PET-MAD-S 1.6 (machine-learned potential) gives BeZnSe2 (P3m1) a conventional cell volume (4 atoms) of 79.84 Å³.
r2SCAN meta-GGA predicts that monoclinic La2Ti2O7 has a conventional cell volume of 560.1 Å³ and a number of formula units Z of 4.
r2SCAN meta-GGA predicts that BaIr2In9 (P6/mmm) has a conventional cell volume of 298.6 Å³ and a number of formula units Z of 1.
DFT (PBEsol) predicts that HfSiTe (P4/nmm) has a conventional cell volume of 125.6 Å³ and a number of formula units Z of 2.
r2SCAN+U predicts that BaMg2Mo3O12 (P63/m) has a conventional cell volume (36 atoms) of 628.2 Å³.
r2SCAN+U+rVV10 gives HfVI6 (P-31m) a conventional cell volume (8 atoms) of 301.1 Å³.
r2SCAN meta-GGA gives fcc Ir (Fm-3m) a conventional cell volume of 57.18 Å³, a number of atoms in the cell of 4 and a volume per atom of 14.29 Å³.
r2SCAN meta-GGA gives Ba3ZrNb4O15 (P4bm) a conventional cell volume of 653.7 Å³ and a number of formula units Z of 2.
r2SCAN meta-GGA gives Ag2Au2SnSb (P4mm) a conventional cell volume (Z = 1) of 123.2 Å³.
DFT (PBEsol) predicts that WN (P63mc) has a conventional cell volume of 46.17 Å³ and a number of atoms in the cell of 4.
r2SCAN+D3(BJ) predicts that Al2N (R-3m) has a conventional cell volume (hexagonal axes) of 193.1 Å³ and a number of formula units Z of 6.
DFT-LDA predicts that Hf2NbSi (P4/mmm) has a conventional cell volume (4 atoms) of 70.14 Å³ and a volume per atom of 17.53 Å³.
r2SCAN meta-GGA predicts that Ca8B3N8 (C2/m) has a conventional cell volume of 545.7 Å³ and a number of formula units Z of 2.
r2SCAN meta-GGA gives CsAmW2O8 (C2/c) a conventional cell volume of 686.9 Å³ and a number of atoms in the cell of 48.
DFT (PBEsol) predicts that Sr3RuS6 (R-3c) has a conventional cell volume (hexagonal axes) of 1272 Å³, a number of formula units Z of 6 and a volume per atom of 21.20 Å³.
SevenNet-l3i5 (machine-learned potential) gives NbRuCo2 (P4/mmm) a conventional cell volume (4 atoms) of 52.93 Å³.
r2SCAN meta-GGA predicts that VTaSe4 (P2/c) (remark: doubtful) has a conventional cell volume of 261.3 Å³ and a number of formula units Z of 2.
r2SCAN+D3(BJ) predicts that TiSHI (R3m) has a conventional cell volume (hexagonal axes) of 207.6 Å³ and a number of atoms in the cell of 12.
HSEsol gives TlIn18Sb5S36 (Pm) a conventional cell volume (Z = 1) of 1370 Å³ and a volume per atom of 22.84 Å³.
DFT (PBEsol) gives SbP3 (R3) a conventional cell volume (hexagonal axes, 12 atoms) of 258.2 Å³.
DFT-LDA gives Zn2SnSe4 (I-42m) a conventional cell volume (Z = 2) of 338.0 Å³.
r2SCAN meta-GGA gives Ta2RePd2 (I4/mmm) a conventional cell volume of 159.0 Å³ and a number of atoms in the cell of 10.
r2SCAN meta-GGA gives Ti6OsSb (P4/mmm) a conventional cell volume of 134.0 Å³, a number of formula units Z of 1 and a volume per atom of 16.75 Å³.
DFT-LDA predicts that CsIrS2 (R3m) has a conventional cell volume (hexagonal axes, Z = 3) of 254.1 Å³.